Simulation summary

Calculations on a Br_Se center (site 1 of 2) in Sc8C3Se4O in R-3m, no. 166 (1 in 8) with r2SCAN+SOC yield an average DOS within approximately ±0.4 eV of the Fermi level of 0.319 states/eV per atom. With DFT-PBEsol, we obtain for strontium zinc nitride (Sr3ZnN) in R-3m, no. 166 an average DOS within approximately ±0.4 eV of the Fermi level of 0.758 states/eV per atom. With DFT-PBEsol, we obtain for ordered Ba0.5Ca0.5N2 in C2, no. 5 an average DOS within approximately ±0.4 eV of the Fermi level of 0.458 states/eV per atom and a maximum phonon frequency at Γ (simulation cell) of 1599 cm⁻¹. With DFT-HSE06, we obtain for BaCa4Mg in P4/mmm an average DOS within approximately ±0.4 eV of the Fermi level of 0.902 states/eV per atom. Calculations on intermetallic V6Mo3MnCr2 in Cmmm, no. 65 with WC yield an average DOS within approximately ±0.4 eV of the Fermi level of 0.790 states/eV per atom. With r2SCAN+SOC, we obtain for yttrium cadmium selenide (YCd15Se16) in Im-3m, no. 229 an average DOS within approximately ±0.4 eV of the Fermi level of 0.065 states/eV per atom. With DFT-PBEsol, we obtain for IrInO4 in I41md an average DOS within approximately ±0.4 eV of the Fermi level of 0.559 states/eV per atom, a G_VRH of 53.00 GPa, a Young's modulus E in the Hill approximation of 146.6 GPa, an elastic stiffness c11 of 389.0 GPa, an elastic stiffness c12 of 44.70 GPa and an elastic stiffness c13 of 161.5 GPa. Calculations on intermetallic Ru4Rh2NiAl7 in C2/m, no. 12 with r2SCAN+rVV10 yield an average DOS within approximately ±0.4 eV of the Fermi level of 0.287 states/eV per atom. Calculations on a neutral V_Ca center in intermetallic CaCu2Zn3 in P6/mmm, no. 191 (36-atom cell) with DFT-PBEsol yield an average DOS within approximately ±0.4 eV of the Fermi level of 0.430 states/eV per atom. With DFT-HSE06, we obtain for a Se_S center (site 2 of 2) in Cu2HgSnS3Te in Cm, no. 8 (1 in 12) an average DOS within approximately ±0.4 eV of the Fermi level of 0.017 states/eV per atom. Calculations on intermetallic HfFeIrGa in F-43m, no. 216 with DFT-PBEsol yield an average DOS within approximately ±0.4 eV of the Fermi level of 0.308 states/eV per atom. With DFT-PBEsol, we obtain for a Ti_V center in intermetallic VIr2Co in P4/mmm, no. 123 (1 in 8) an average DOS within approximately ±0.4 eV of the Fermi level of 0.695 states/eV per atom.